Calculated properties

Within DFT-r2SCAN, La5Ni2Pd5 in C2/m is found to have an absorptive part of the interband relative permittivity at 3 eV of 13 and an absorptive part of the interband relative permittivity at 5 eV of 7.3.
Within DFT-r2SCAN, Hf4NiCu in P4/mmm, no. 123 is found to have an electron count per formula unit in the interstitial region of 0.38.
Within DFT-r2SCAN, alpha-MoB (at a temperature of 600 K) is found to have a median heat-carrier MFP of 39 nm, a median group velocity of heat-carrying phonons of 3.8 km/s and a median heat-carrier lifetime of 11 ps.
MnRuRhSn in F-43m, no. 216 was studied in DFT-r2SCAN (remark: metallic, and in good metals electrons carry most of the heat), where its B/G equals 2.14, its longitudinal wave speed cL equals 5.51 km/s, its transverse sound velocity equals 2.96 km/s, its mean acoustic wave velocity equals 3.30 km/s, its Debye temp. equals 397 K and its κph,min equals 1.0 W/m·K.
CoGaCr4S8 in F-43m, no. 216 was studied in DFT-r2SCAN, where its B/G equals 2.15, its longitudinal wave speed cL equals 6.20 km/s, its transverse sound velocity equals 3.32 km/s, its mean acoustic wave velocity equals 3.71 km/s, its Debye temp. equals 425 K and its κph,min equals 1.1 W/m·K.
ZrMo2O8 in C2/m, no. 12 (uniaxial [001] strain of -0.8%) was studied in HSE06+BSE, where its binding energy of the first direct exciton equals 0.882 eV, its lowest optically allowed excitonic transition energy equals 3.648 eV and its 589 nm refractive index with excitonic contributions included equals 2.261.
Within DFT-r2SCAN, Mg3TiRh4 in P4/mmm, no. 123 is found to have a formation energy from the elements of -0.69 eV atom⁻¹.
Li2GeF6 in P321, no. 150 was studied in DFT-r2SCAN, where its u_rms,∥c(Li, 298 K) equals 0.135 Å, its rms thermal displacement of Li atoms normal to the c axis at 298 K equals 0.129 Å, its u_rms,∥c(Ge, 298 K) equals 0.090 Å, its rms thermal displacement of Ge atoms normal to the c axis at 298 K equals 0.081 Å, its u_rms,∥c(F, 298 K) equals 0.113 Å and its rms thermal displacement of F atoms normal to the c axis at 298 K equals 0.107 Å.
Within r²SCAN+rVV10 with HSE06 band edges, the cubic LaPb3 (110)/rhombohedral GeTe (11-20) contact (remark: this method failed a lab check: a barrier's change between two metals on one substrate) is found to have a Schottky barrier to the conduction band of 0.44 eV.
Pr2Pt5Cu5 in Pmmm, no. 47 was studied in DFT-r2SCAN, where its ρ_calc equals 13.00 g/cm^3, its formation energy with respect to competing phases equals -16 meV per atom and its density of states at the Fermi energy equals 0.41 per eV per atom.
Within DFT-r2SCAN, Cs2Na2PbSi11As10P2 in Pm, no. 6 is found to have a ρ_calc of 3.48 g/cm^3, a formation energy with respect to competing phases of 46 meV per atom and a cohesive energy (E_coh) of 3.60 eV atom⁻¹.
Hf4Mo in I4/m, no. 87 was studied in HSE12s, where its theoretical band-gap energy equals 0.00 eV.
AgIn4AlSe8 in P-42m was studied in r²SCAN+rVV10, where its u_rms,∥c(Ag, 298 K) equals 0.196 Å, its rms thermal displacement of Ag atoms normal to the c axis at 298 K equals 0.190 Å, its u_rms,∥c(In, 298 K) equals 0.130 Å, its rms thermal displacement of In atoms normal to the c axis at 298 K equals 0.116 Å, its u_rms,∥c(Al, 298 K) equals 0.108 Å and its rms thermal displacement of Al atoms normal to the c axis at 298 K equals 0.118 Å.
ordered ZnS0.25Se0.75 in P-43m, no. 215 (pressure: 6 GPa) was studied in DFT-HSE06, where its theoretical band-gap energy equals 2.93 eV.
Within r²SCAN+rVV10, RbNa2LaCl6 in R3, no. 146 is found to have a magnitude of the La quadrupole coupling constant of 13.0 MHz and a highest nuclear quadrupole resonance frequency of lanthanum of 2.79 MHz.
CsFeCl3·2H2O in Pcca, no. 54 was studied in r²SCAN+U, where its hole effective mass along a equals 4.4 m_0 and its effective mass of holes in the c direction equals 22 m_0.
Within DFT-r2SCAN, CaLaPdZn in F-43m, no. 216 is found to have a shortest Ca–Zn bond length of 3.15 Å and a shortest La–Pd bond length of 3.15 Å.
LaMgCuP2 in P3m1 was studied in DFT-r2SCAN, where its largest longitudinal component of the piezoelectric stress tensor in any direction equals 1.06 C/m2, its longitudinal piezoelectric d constant maximised over direction equals 11.1 pC/N, its largest piezoelectric shear constant d equals 16.4 pC/N, its magnitude of the piezoelectric charge constant under hydrostatic pressure equals 3.0 pC/N, its largest longitudinal piezoelectric voltage constant equals 54.5 mV m/N and its maximum k_t² equals 4.3 %.
NdIrH6 in R-3m, no. 166 was studied in DFT-r2SCAN, where its electron effective mass equals 0.68 m_0.
Within DFT-r2SCAN, La4Mg3In in R-3m, no. 166 is found to have a reflectance (λ = 450 nm) of 59 %, a reflectance (λ = 550 nm) of 58 %, a reflectance (λ = 633 nm) of 58 % and a reflectance (λ = 650 nm) of 59 %.
NaSrVO4 in P2_1/c, no. 14 was studied in DFT-r2SCAN, where its theoretical minimum direct band gap equals 4.21 eV.
Within r²SCAN+U, Sr2MnNpO6 in P21/c is found to have an absolute value of the spin moment μS at the Mn site (SOC included) of 4.10 μB, an absolute value of the spin moment μS at the Np site (SOC included) of 1.20 μB and a total spin moment M_spin with spin–orbit coupling (SOC) of 5.93 μB per formula unit.
Within DFT-r2SCAN, a sheet of NiSe in P-3m1 (4 layers) is found to have a density of states N(E) averaged over approximately EF ± 0.2 eV of 0.838 states/eV per atom.
Within HSE06 with r²SCAN's spin-orbit shift, HfSeS on MoTeS is found to have a theoretical Eg(MoTeS) of 1.49 eV and a theoretical Eg(HfSeS) of 1.41 eV.